CrPb₂ [P6₄22, #181] / GGA-PBEsol / volume of the unit cell 220.9 Å³ / number of formula units Z 3
La₃S₃Cl [R3c, #161] / r²SCAN / volume of the unit cell (hexagonal axes, Z = 6) 1045 Å³
Cu2InAlS4 [I-42m] / GGA-PBEsol / volume of the unit cell 310.6 Å³ / number of atoms in the cell 16
Ag4Co [Ibam] / PET-OMat-S (machine-learned potential) / volume of the unit cell (20 atoms) 337.8 Å³
Al6P3SbAs2 [Cm] / HSE06 / volume of the unit cell 542.9 Å³ / number of formula units Z 2
Sr₂Pd₇Al₁₂ [P6̄, #174] / r²SCAN / volume of the unit cell (21 atoms) 363.3 Å³
BiCdSbO6 [P312] / r²SCAN / volume of the unit cell (9 atoms) 121.3 Å³ / volume per atom 13.48 Å³
Cs2ZrBrI5 [I4mm] / r²SCAN+D3(BJ)-ATM / volume of the unit cell 776.6 Å³ / number of formula units Z 2 / volume per atom 43.14 Å³